Simulation summary

According to HSE06 with spin–orbit coupling, electron carriers in MoZn7 in Fm-3m has a Seebeck coefficient S at T = 900 K and doping concentration 1e+18 cm⁻³ of 4 μV/K, a Seebeck coefficient S at T = 900 K and doping concentration 1e+19 cm⁻³ of 4 μV/K, a Seebeck coefficient S at T = 900 K and doping concentration 1e+20 cm⁻³ of 4 μV/K and a Seebeck coefficient S at T = 900 K and doping concentration 1e+21 cm⁻³ of 5 μV/K.
According to MACE-MPA-0 (machine-learned potential), RuRh2Ag in P4/mmm has a frequency of the lowest Γ-point optical mode (negative values denote imaginary frequencies) of 86.32 cm^-1.
At the rev-vdW-DF2 level, As7BiS12 in Pm (remark: doubtful) shows a hole effective mass (harmonic mean over directions) of 2.205 m_e.
At the LDA level, Sc4As3Se in Pm-3m shows an electronic density of states near the Fermi level (within about 0.2 eV) of 0.225 states/eV per atom, a polycrystalline shear modulus in the Voigt-Reuss-Hill approximation of 64.22 GPa, a VRH Young's modulus of 158.9 GPa, an elastic stiffness c11 of 236.3 GPa, an elastic stiffness c12 of 32.83 GPa and an elastic stiffness c44 of 46.79 GPa.
According to PBEsol, O4VZr in P2/c (no spin) has a V/N of 10.2 Å³ per atom.
According to r²SCAN, RuVZr in Imma has a lightness in the CIE L*a*b* color space of 83, a colour parameter a* of 0.00, a b* coordinate in CIELAB colour space of 1 and a metric chroma C*ab of 1.
According to r2SCAN+rVV10, C8H4BrNO3 in Pna21 has an energy above the convex hull of 232 meV/atom, a cohesive energy of 5.40 eV atom⁻¹ and a mass density of 2.14 g cm⁻³.
According to r²SCAN, Ru2TiAl in P4/mmm has a resistivity × MFP, worst axis of 10.5 ×10⁻¹⁶ Ω m².
According to r2SCAN+rVV10, HfSnS3 in Pnma has an enthalpy of formation of -1.30 eV atom⁻¹.
At the PBEsol level, Pd3Co2In2 in C2/m (+3% biaxial strain in the (100) plane, other dimensions held) (remark: doubtful: the average over energy may be far from the value at the Fermi level itself, and can even change the other way) shows an electronic density of states near the Fermi level (within about 0.2 eV) of 0.910 states/eV per atom.
At the r²SCAN level, Bi2Ca2O5 in P-1 shows a wavenumber of the highest-lying longitudinal polar phonon of 659 cm^-1.
According to r2SCAN+rVV10, P2/c ScNbO4(110) on Ia-3 Lu2O3(110) has a W_sep of 2.74 J/m^2, a minimum interfacial distance of 1.98 Å and an interface dipole (ID) of 1.69 eV.
According to BLYP, AgAuCa2 in P4/mmm has a bulk modulus of 45 GPa.
According to r²SCAN, BaCu in P63/mmc has a rigidity modulus of 7 GPa and a Young's modulus E of 19 GPa.
According to r2SCAN+U, B3CrO9Sr3 in R-3 (at 300 K) has a κL ∥ a (within one 100 nm grain) of 2.1 W/(m·K), a lattice thermal conductivity along the b axis within a single 100 nm grain of 2.1 W/(m·K) and a phonon thermal conductivity in the c direction inside one 100 nm grain of 2.8 W/(m·K).
According to PBEsol+SOC, Co3Ir5Nb4 in P2/m has a net magnetization of 0.17 μB/atom.
At the r²SCAN level, F6NaTlZn2 in P4/mmm shows a V/N of 13.2 Å³ per atom.
At the r²SCAN level, the random-alloy phase of Cu2Cd0.5Zn0.5GeSe4 in I-42m shows a mixing enthalpy of 1.6 meV/atom, an alloy interaction parameter of 0.051 eV per shared site, a mass density of 5.60 g cm⁻³ and an excess volume over the linear Vegard interpolation between end members of 0.0 %.
According to HSE06 with spin–orbit coupling, Al2GeTe4 in I-4 has a Seebeck coefficient Sa of the undoped material at 600 K of 120 μV/K, a Seebeck coefficient Sa of the undoped material at 900 K of 77 μV/K, an intrinsic Seebeck coefficient along the c axis at 600 K of 79 μV/K and an intrinsic Seebeck coefficient along the c axis at 900 K of 44 μV/K.
According to r²SCAN, BiScTeO6 in P-31c has a one-dimensional rms displacement of Bi atoms at 0 K of 0.033 Å, a one-dimensional rms displacement of Sc atoms at 0 K of 0.042 Å, a one-dimensional rms displacement of Te atoms at 0 K of 0.029 Å and a one-dimensional rms displacement of O atoms at 0 K of 0.057 Å.
According to HSE06, Bi2Ga2O7Rb2 in P-3m1 has a calculated Eg (direct) of 4.67 eV, a calculated band gap in the presence of spin-orbit coupling of 4.47 eV and a calculated direct gap Eg,dir with spin-orbit coupling included of 4.60 eV.
At the r2SCAN+U level, Cl9Cu2K3Mn in P-3m1 shows a V/N of 23.1 Å³ per atom.
At the G0W0 from r2SCAN (with r2SCAN's spin-orbit coupling added) level, zinc-blende GaN in F-43m shows a calculated G0W0+SOC direct band gap of 3.32 eV and a calculated direct QP gap minus fundamental QP gap (G_0W_0, SOC included) of 0.00 eV.
According to r²SCAN, Rh2Si2Y in I4/mmm has a rigidity modulus of 96.1 GPa, a Young's modulus E of 241 GPa, a Poisson's ratio (μ) of 0.26, a mass density of 7.17 g cm⁻³, a bulk modulus −V(∂P/∂V) of 165 GPa and an AU of 0.22.